Calculated properties

Formula & Space group & System & Functional & Remark & Result \\
\hline
Na(H3PO4)(HSO4) & P21 & - & r2SCAN+rVV10 & - & root-mean-square displacement of phosphorus atoms along a at 298 K 0.112 angstrom; root-mean-square displacement of phosphorus atoms along b at 298 K 0.114 angstrom; root-mean-square displacement of phosphorus along the c axis at 298 K 0.124 angstrom; root-mean-square displacement of sulfur atoms along a at 298 K 0.096 angstrom; root-mean-square displacement of sulfur atoms along b at 298 K 0.112 angstrom; root-mean-square displacement of sulfur along the c axis at 298 K 0.129 angstrom \\
La-Ir-Zn compound La2Ir2Zn3 & C2/m & - & r²SCAN & - & mean Bader charge on lanthanum atoms 1.41 e; mean Bader charge on iridium atoms -1.41 e; mean Bader charge on zinc atoms 0.00 e \\
TlVPS5 & C2/m & - & r²SCAN & - & NN P–S separation 1.98 angstrom; NN V–S separation 2.23 angstrom; NN Tl–S separation 3.19 angstrom \\
YBeSi & P63/mmc & (11-28) surface & GGA-PBEsol & - & γ_surf 1.78 J/m^2 \\
antiperovskite Sc3AlC & Pm-3m & - & r2SCAN, quasi-harmonic to first order & - & average linear CTE at 300 K (r2SCAN) 7.42 10⁻⁶/K; r²SCAN mean coefficient of linear thermal expansion (CLTE) between 300 and 1000 K 8.4 10⁻⁶/K; average Grüneisen parameter at 300 K (r2SCAN) 1.19; r2SCAN thermal pressure coefficient at 300 K 2.31 MPa/K \\
SrReO2N & Pmma & - & r²SCAN & - & calculated band gap 0.00 eV \\
SrCaSi (strontium calcium silicide) & Pnma & (100) facet, Sr termination above Ca & r²SCAN & - & γ_surf 0.69 J/m^2 \\
InGa3Sb3As & Pmm2 & under uniaxial strain of +0.75% in the [100] direction & MACE-MPA-0 (machine-learned potential) & - & minimum optical phonon frequency ω_min at the Γ point (imaginary modes negative) 44.05 cm^-1 \\
AgSO3F & C2/m & - & r2SCAN+rVV10 & - & enthalpy of formation -1.30 eV/atom \\
Zr-Rh-Ga compound Zr3Rh3Ga & Cmcm & - & r2SCAN with the coupling to phonons & - & linear specific heat coefficient at the r2SCAN level 15.71 mJ/(mol K²) \\
ZnScCrS4 (zinc scandium chromium sulfide) & Imma & evaluated at temperature T = 300 K & r²SCAN & - & κL ∥ a (within one 100 nm grain) 4.9 W/m·K; lattice thermal conductivity along the b axis within a single 100 nm grain 5.1 W/m·K; intragranular κ_lat along the c axis (grain size 100 nm) 4.5 W/m·K \\
pyrite-type zinc disulfide & - & - & GGA-PBEsol & without LO-TO splitting & ω_max(Γ) 490 cm^-1 \\